Computed values

| crystal | functional | remark | refractive index at a wavelength of 1550 nm |
|---|---|---|---|
| amorphous Sb33Ge26As11Te30 | r²SCAN with HSE06's shift | a learned potential made the glass | 5.443 |
| a-Ge0.44S0.31Te0.18Se0.07 | r²SCAN with HSE06's shift | a learned potential made the glass | 3.346 |
| amorphous Si37Ge29Te34 | r²SCAN with HSE06's shift | a learned potential made the glass | 4.175 |
| a-Se0.6Ge0.22Sb0.18 | r²SCAN with HSE06's shift | a learned potential made the glass | 2.963 |
| a-Sb0.51S0.36Se0.13 | r²SCAN with HSE06's shift | a learned potential made the glass | 3.507 |
| a-Te0.66Ge0.17In0.12Ag0.05 | r²SCAN with HSE06's shift | a learned potential made the glass | 4.572 |
| a-Ge0.4Te0.34Se0.26 | r²SCAN with HSE06's shift | a learned potential made the glass | 3.741 |
| a-Se0.74Sb0.14In0.07Ge0.05 | r²SCAN with HSE06's shift | a learned potential made the glass | 2.919 |
| a-As0.35Se0.35Te0.3 | r²SCAN with HSE06's shift | a learned potential made the glass | 3.522 |
| a-S0.62Sb0.38 | r²SCAN with HSE06's shift | a learned potential made the glass | 2.701 |
| a-Se0.39As0.34Sb0.27 | r²SCAN with HSE06's shift | a learned potential made the glass | 3.785 |
| a-Te0.43Ge0.4In0.17 | r²SCAN with HSE06's shift | a learned potential made the glass | 4.828 |